Computed values

r2SCAN run on BaSrCu₃O₅ (space group #38), (001) plane strained biaxially by -2% finished: d_max from O to its first coordination shell = 2.082 Å, lattice strain Δd/d0 of the (001) planes = 1.885 %